Calculated properties

ScAl3C3 in Pnma (start: r²SCAN) was studied in G₀W₀@r2SCAN, where its min. Eg^dir (G0W0, r2SCAN start) equals 1.16 eV and its difference between the direct and fundamental band gaps (G0W0 from r2SCAN) equals 0.10 eV.

Within G₀W₀@r2SCAN, LBO (LiB3O5) in Pna21 is found to have a min. Eg^dir (G0W0, r2SCAN start) of 10.01 eV and a difference between the direct and fundamental band gaps (G0W0 from r2SCAN) of 0.00 eV. When LiB3O5 (Pna21) is measured, the band gap is 7.78 eV (298 K, direct).

Within G₀W₀@r2SCAN, monoclinic TaCsS4 in Cm (start: r²SCAN) is found to have a min. Eg^dir (G0W0, r2SCAN start) of 2.91 eV and a difference between the direct and fundamental band gaps (G0W0 from r2SCAN) of 0.00 eV.

MoS2 in P63/mmc (start: r²SCAN) was studied in G₀W₀@r2SCAN, where its min. Eg^dir (G0W0, r2SCAN start) equals 2.21 eV and its difference between the direct and fundamental band gaps (G0W0 from r2SCAN) equals 1.05 eV.